Mg₂Zn₂SeTe₃ in Pmm2 | MACE-MPA-0 (machine-learned potential) | volume of the conventional unit cell 243.1 Å³ | number of formula units Z 1 | volume per atom 30.38 Å³
Lu₂TiWO₈ in P2 | r²SCANh | volume of the conventional unit cell 137.3 Å³ | number of formula units Z 1 | volume per atom 11.44 Å³
In₂PSb in R3m | PET-MAD-S 1.6 (machine-learned potential) | volume of the conventional unit cell (hexagonal axes, 24 atoms) 722.2 Å³
Sr2Mg2ZnHg3Si4 in Cm | WC | volume of the conventional unit cell 511.8 Å³ | number of atoms in the cell 24
Na₄SeS₃ in P3m1 | SOGGA11-X | volume of the conventional unit cell 187.1 Å³ | number of formula units Z 1
Ca₂Ag₅Bi₅Ge₅(OH)Se₁₆F in P2₁/m | r²SCAN+rVV10 | volume of the conventional unit cell 1622 Å³ | number of atoms in the cell 72
NiFe in P4/nmm | EAM (force field) (remark: doubtful: it relaxed to a cell whose proportions differ from the given one's by over 8%) | volume of the conventional unit cell 42.87 Å³ | number of atoms in the cell 4
perovskite Ti₃AlC | r2SCAN | volume of the conventional unit cell 72.35 Å³ | number of formula units Z 1
ScCu₃Al₂ in P3̄m1 | r2SCAN | volume of the conventional unit cell (6 atoms) 86.46 Å³
CoAg₆Al in P4/mmm | PET-OMat-S (machine-learned potential) | volume of the conventional unit cell (Z = 1) 133.2 Å³
Ni₃Cu₂Ga in Cmmm | PBEsol | volume of the conventional unit cell (Z = 2) 133.2 Å³ | volume per atom 11.10 Å³
LaPdGe₂ in Cmcm | r2SCAN | volume of the conventional unit cell (Z = 4) 338.9 Å³ | volume per atom 21.18 Å³
2H-CuInO₂ in P6₃/mmc | r²SCAN+D4 | volume of the conventional unit cell 108.5 Å³ | number of atoms in the cell 8
NaBi₄Mg₂O₄F₉ in C2/c | HSE06 | volume of the conventional unit cell (80 atoms) 1086 Å³
Sc4AlN5 in C2/m | PET-OMAD-S (machine-learned potential) | volume of the conventional unit cell 212.0 Å³ | number of formula units Z 2
Mn₂Co₃Al in Cmmm | PET-OMat-S (machine-learned potential) | volume of the conventional unit cell 137.9 Å³ | number of atoms in the cell 12 | volume per atom 11.49 Å³
CsTlV₂F₆ in P6̄m2 | r²SCAN+U | volume of the conventional unit cell 174.4 Å³ | number of atoms in the cell 10
HgCd₂S₃ in P3m1 | Stillinger-Weber (force field) | volume of the conventional unit cell (6 atoms) 149.6 Å³
ScNi2P2 in P-3m1 | LDA | volume of the conventional unit cell 68.27 Å³ | number of formula units Z 1
θ-TaN in P-6m2 | MS2 | volume of the conventional unit cell 21.34 Å³ | number of atoms in the cell 2 | volume per atom 10.67 Å³
Sn₂CGe in P4̄m2 | PBE | volume of the conventional unit cell (Z = 1) 90.39 Å³
Ga₃P₂Sb in I4̄m2 | PBEsol | volume of the conventional unit cell (Z = 2) 272.2 Å³ | volume per atom 22.68 Å³
BiRuTaO₇ in P1̄ | r²SCAN+rVV10 | volume of the conventional unit cell 541.2 Å³ | number of formula units Z 4
SrCu₇F₁₂ in Immm | r²SCAN+U | volume of the conventional unit cell 480.4 Å³ | number of atoms in the cell 40
SiI4 in Pa-3 | r²SCAN+rVV10 | volume of the conventional unit cell 1664 Å³ | number of formula units Z 8
KTlAl2F8 in Cmmm | vdW-DF-cx | volume of the conventional unit cell (Z = 2) 325.6 Å³
Ag₉Au₂Zn in P4/mmm | r2SCAN | volume of the conventional unit cell (Z = 1) 204.5 Å³ | volume per atom 17.04 Å³
BaAu₆Bi₂ in Immm | r²SCAN+rVV10 | volume of the conventional unit cell (18 atoms) 441.9 Å³
HfZrVN₃ in P6̄m2 | r²SCAN+SOC | volume of the conventional unit cell 129.0 Å³ | number of formula units Z 2 | volume per atom 10.75 Å³
PdB in I4₁/amd | r²SCAN-L | volume of the conventional unit cell (Z = 8) 172.4 Å³
SrPdAs in P6̄m2 | r2SCAN | volume of the conventional unit cell 213.2 Å³ | number of atoms in the cell 9
Al₅Co₂MnPtIr in Pm | PET-OMat-S (machine-learned potential) | volume of the conventional unit cell 128.1 Å³ | number of atoms in the cell 10